* Ni2AlSe2 (No. 139): DFT (LDA) (remark: doubtful: it relaxed to a cell whose proportions differ from the given one's by over 8%) unit-cell volume (Z = 2) 162.2 Å³
* Ac4Se2TeSH4 (No. 12): PET-OMat-S+D3(BJ) (machine-learned potential) unit cell volume (24 atoms) 503.8 Å³, volume per atom 20.99 Å³
* AlSi2AsTe6 (R3): DFT-r2SCAN cell volume (hexagonal axes, Z = 3) 921.0 Å³
* MnRhPtZn (No. 216): DFT-r2SCAN unit cell volume 224.2 Å³, number of atoms in the cell 16, volume per atom 14.01 Å³
* Nb4WSi5 (No. 166): PET-MAD-S 1.6 (machine-learned potential) cell volume V (hexagonal axes, 30 atoms) 497.6 Å³
* Sr6YIn(BO3)6 (No. 148): DFT-HSE06 unit cell volume (hexagonal axes, 96 atoms) 1222 Å³
* zircon-type gadolinium orthovanadate: DFT-PBEsol conventional cell volume 325.0 Å³, number of formula units Z 4
* Y5ScSe3S3 (No. 8): DFT-r2SCAN volume of the conventional unit cell 531.6 Å³, number of formula units Z 2